Zn2SiGeSb4 (Pc) was studied in MACE-MPA-0 (machine-learned potential), where its unit-cell volume equals 461.9 Å³, its number of formula units Z equals 2 and its volume per atom equals 28.87 Å³.
Within r2SCAN+rVV10, Ga4K2O7 (P-31m) is found to have a unit-cell volume of 153.7 Å³ and a number of atoms in the cell of 13.
TaCs7O6 (Ibam) was studied in r2SCAN+rVV10, where its unit-cell volume equals 1521 Å³ and its number of formula units Z equals 4.
ordered Zn0.5Cd0.5S0.25Te0.75 (C2) was studied in HSE06, where its unit-cell volume (16 atoms) equals 469.9 Å³ and its volume per atom equals 29.37 Å³.